DFT results

Crystal & Space group & Method & Remark & Result \\
\hline
Sc2O2Te & P-3m1, No. 164 & AM05 & - & unit-cell volume (Z = 1) 77.76 Å³; volume per atom 15.55 Å³ \\
thallium cadmium sulfate & P213, No. 198 & rev-vdW-DF2 & - & unit-cell volume (76 atoms) 1123 Å³ \\
mercury telluride & P3221, No. 154 & AM05 & - & unit-cell volume (Z = 3) 169.8 Å³ \\
YFeB & P4/nmm, No. 129 & PET-OMat-S (machine-learned potential) & - & unit-cell volume (6 atoms) 95.97 Å³ \\
SnSSe & C2/m, No. 12 & PBE+D3(BJ) & - & unit-cell volume (12 atoms) 288.7 Å³ \\
BiSO3F & P21/m & N12 & - & unit-cell volume (Z = 2) 207.2 Å³; volume per atom 17.26 Å³ \\
Ba16AcSn15O47F & P1, No. 1 & B3LYP & - & unit-cell volume (Z = 1) 1197 Å³ \\
europium(II) phosphate & R-3m, No. 166 & DFT-r2SCAN & - & unit-cell volume (hexagonal axes, 39 atoms) 497.2 Å³ \\
trimanganese silicide & I4/mmm, No. 139 & DFT-r2SCAN & - & unit-cell volume (8 atoms) 96.24 Å³ \\
NbMoAuAl5 & Pmm2 & DFT-HSE06 & - & unit-cell volume 124.3 Å³; number of atoms in the cell 8 \\
Li5Hg2Bi5 & I4mm, No. 107 & r²SCAN+rVV10 & - & unit-cell volume 571.0 Å³; number of atoms in the cell 24; volume per atom 23.79 Å³ \\
Hg5Se2Te3 & R3m, No. 160 & DFT-PBEsol & - & unit-cell volume (hexagonal axes) 969.8 Å³; number of formula units Z 3; volume per atom 32.33 Å³ \\
MgSnO2 & P4mm & DFT (LDA) & - & unit-cell volume (Z = 1) 66.53 Å³; volume per atom 16.63 Å³ \\
SrCuSi2 & P21/m & PET-MAD-S 1.6 (machine-learned potential) & doubtful: this method may have relaxed the cell to another structure than the given one & unit-cell volume 153.2 Å³; number of formula units Z 2; volume per atom 19.15 Å³ \\
Hf2Zr5B4N4 & R-3m, No. 166 & DFT-r2SCAN & - & unit-cell volume (hexagonal axes, Z = 3) 542.7 Å³ \\
diamond cubic Si & Fd-3m & rev-vdW-DF2 & - & unit-cell volume 162.6 Å³; number of atoms in the cell 8 \\
NbS & F-43m & DFT-r2SCAN & - & unit-cell volume 164.5 Å³; number of formula units Z 4 \\
NaTl2Sn & I4/mmm & DFT-r2SCAN & - & unit-cell volume 220.7 Å³; number of atoms in the cell 8; volume per atom 27.59 Å³ \\
rutile lead dioxide & - & DFT (LDA) & - & unit-cell volume 82.59 Å³; number of formula units Z 2; volume per atom 13.76 Å³ \\
Ga2PSb & Cm & DFT-PBEsol & - & unit-cell volume 383.5 Å³; number of atoms in the cell 16 \\
perovskite potassium copper fluoride & I4/mcm, No. 140 & r²SCAN+U & - & unit-cell volume 266.6 Å³; number of formula units Z 4; volume per atom 13.33 Å³ \\
Co2IrNiAs2 & P-62m, No. 189 & DFT-PBE & - & unit-cell volume (18 atoms) 237.0 Å³ \\
PtAu(SO4)2 & C2/m, No. 12 & DFT-r2SCAN & - & unit-cell volume 354.5 Å³; number of formula units Z 2 \\
BaNi2Ge2 & Pnma & r²SCAN+rVV10 & - & unit-cell volume 402.8 Å³; number of atoms in the cell 20; volume per atom 20.14 Å³ \\